Computed values

crystal, symmetry, system, theory, remark, result
chalcopyrite ZnSiP2, I-42d, -, PBE+D3, -, volume 19 Å³/atom
C₂₈H₂₈CoN₂O₁₂, "P-1, triclinic", -, r2SCAN+rVV10, -, quadrupole coupling size (Co) 112 MHz; highest NQR line (Co) 23.9 MHz
Ba₄AgAuO₆, "Cmcm, orthorhombic", "Au-on-Ba antisite, site 8g at 0.15 0.93 0.25", r2SCAN with HSE06 band edges, further charges may be stable, emission width at 300 K (electron capture at charge 0) 0.38 eV
Ca2PF, Pmmn, -, DFT (r2SCAN), -, "electrons per atom (filled shells, P 3p) 5.0; band centre from the valence band top (filled shells, P 3p) -1.61 eV; electrons per atom (filled shells, F 2p) 5.8; band centre from the valence band top (filled shells, F 2p) -7.44 eV"
Zr₃Ni₂Si₄, "C2/m, monoclinic", -, DFT (r2SCAN), -, absorption of a small sphere in water (400 to 700 nm) 13 μm²/μm³; absorption of a small sphere in water (700 to 1350 nm) 4.9 μm²/μm³
Mn₃FeCo₄, "P4/mmm, tetragonal", -, DFT (r2SCAN), -, density 8.25 g/cm³; energy above competing phases 48 meV/atom; cohesive energy 4.31 eV/atom; states at Fermi level 0.64 per eV per atom
Bi₃SbS₃, "P2₁/m, monoclinic", -1% biaxial strain in the (100) plane, DFT (PBEsol), -, electron effective mass 0.25 m_e
YZr2N3, P-3m1, -, DFT (r2SCAN), -, wavelength (dip in reflectance) 420 nm; reflectance (dip in reflectance) 9 %
KTiVF₆, "C2/c, monoclinic", -, r2SCAN+U, -, field gradient Vzz (K) -1.19 ×10²¹ V/m²; field gradient's asymmetry (K) 0.36; quadrupole coupling size (K) 1.74 MHz; highest NQR line (K) 0.889 MHz; field gradient Vzz (Ti) 8.13 ×10²¹ V/m²; field gradient's asymmetry (Ti) 0.26
YAgGe, "P-62m, hexagonal", -, DFT (r2SCAN), -, permittivity at 633 nm (ε1) 8.7; permittivity at 633 nm (ε2) 18
(001)-oriented Cu₂V₂O₇ surface, "P-1, triclinic", Cu termination above O, DFT (r2SCAN), -, empty surface states below conduction bottom 0.55 eV; tensile surface stress averaged over directions -1.4 N/m
AgCu2PS4, Pmn21, "interstitial Cu, in the growth that favours it most", r2SCAN with HSE06 band edges, further charges may be stable, formation energy with Fermi level at valence band top (charge +1) 0.52 eV; formation energy with Fermi level at valence band top (charge -1) 3.90 eV
junction between Ga₀.₆₈₇₅In₀.₃₁₂₅As and InP₀.₃₁₂₅As₀.₆₈₇₅ grown on GaAs₀.₄₃₇₅Sb₀.₅₆₂₅(110), -, -, HSE06+SOC, -, electron barrier from the first layer into the second 0.124 eV; hole barrier from the first layer into the second 0.065 eV; calculated first layer's gap 0.468 eV; calculated second layer's gap 0.656 eV
ordered Sn₀.₂₅Ge₀.₇₅O₂, "Immm, orthorhombic", "interstitial O, in the growth that favours it most", r2SCAN with HSE06 band edges, -, formation energy with Fermi level in mid gap 4.23 eV
NiCu2, I4/mmm, on the lattice of PdCu2, hybrid DFT (HSE06), -, density of states within about 0.2 eV of the Fermi level 0.263 states/eV per atom; mean Fermi velocity 8.329 10⁵ m/s
Sr₅Al₂As₆, "Pbam, orthorhombic", -, r2SCAN+rVV10, -, electron density of states mass 0.64 m_e; effective density of conduction states at 300 K 1.3e+19 per cm³; distance to the next conduction band 0.00 eV; hole mass 0.59 m_e; hole density of states mass 2.1 m_e; effective density of valence states at 300 K 7.4e+19 per cm³